[r2SCAN+U+rVV10] I₃Mn₃O₉Sb₅ (space group P1̄): cell volume = 808.0 Å³, number of formula units Z = 2, volume per atom = 20.20 Å³
[PBEsol] SrNiRuSn2 (space group P4/nmm): unit cell volume (Z = 2) = 212.1 Å³
[HSE06+D3(BJ)] AlTe (space group R-3m): conventional cell volume (hexagonal axes, 12 atoms) = 353.1 Å³
[r2SCAN] delta-Al₃Ni₂: cell volume V = 67.60 Å³, number of formula units Z = 1
[PBE] FeB-type SiTi (space group Pnma): unit cell volume = 119.3 Å³, number of formula units Z = 4
[PBEsol] ordered Ba₀.₅Ca₀.₅Mg₄Y (space group P3m1): volume of the unit cell (12 atoms) = 328.9 Å³
[PBE] V₃W (space group Fm3̄m): volume of the unit cell = 226.4 Å³, number of atoms in the cell = 16
[AM05] purple plague (Al₂Au) (space group Fm3̄m): volume of the conventional unit cell (Z = 4) = 217.4 Å³
[r2SCAN] AlO₆PaV (space group P312): volume of the unit cell (9 atoms) = 100.8 Å³
[PBEsol] VFe (space group Pm-3m): cell volume V (2 atoms) = 22.86 Å³, volume per atom = 11.43 Å³
[r2SCAN+rVV10] O₅P₂ (space group P2₁): cell volume V (Z = 2) = 188.2 Å³
[r2SCAN] Ba2PbF6 (space group Immm): unit cell volume (Z = 2) = 340.8 Å³
[PBEsol] Ag₃GeS₄ (space group Pmn2₁): cell volume V = 344.0 Å³, number of atoms in the cell = 16
[PBEsol] AlBiSe₂ (space group C2/c): conventional cell volume = 394.8 Å³, number of formula units Z = 4, volume per atom = 24.67 Å³
[r2SCAN] Co₄FePt (space group P6/mmm): unit cell volume = 71.64 Å³, number of atoms in the cell = 6
[r2SCAN] C₃Hg₄Ti₄ (space group P3̄m1): unit cell volume (Z = 1) = 166.5 Å³, volume per atom = 15.14 Å³